First-principles data

We ran FDTD on NaMoO3 (Pm-3m, #221) (thickness: 50) and found that its visible light transmittance is 76.6 %, its T_sol is 39.5 % and its selectivity is 1.94.